Q: What does HSE06+D3 give for BrH2La (#166) (P = 6 GPa)?
A: The relative volume change is -12.65 %.

Q: What does HSE06 hybrid DFT give for ordered In0.6Al0.4P0.6As0.4 (#160) (P = 6 GPa)?
A: The relative volume change is -6.944 %.

Q: What does r2SCAN meta-GGA give for YPd5Al2 intermetallic (#139) (P = 20 GPa)?
A: The relative volume change is -9.853 %.

Task: estimate the r2SCAN meta-GGA result for Ca2Au4GaGe3 (calcium gold gallium germanide) (#115) (P = 2 GPa).
Answer: relative volume change -2.195 %

Q: What does r2SCAN meta-GGA give for AlAsGa4N4 (#119) (P = 10 GPa)?
A: The relative volume change is -5.508 %.

Q: What does r2SCAN meta-GGA give for Ge2O7Pb2Zn (#113) (P = 3 GPa)?
A: The relative volume change is -3.584 %.

Q: What does r2SCAN meta-GGA give for BaCu2GeS4 (P3121) (at 3 GPa)?
A: The relative volume change is -4.178 %.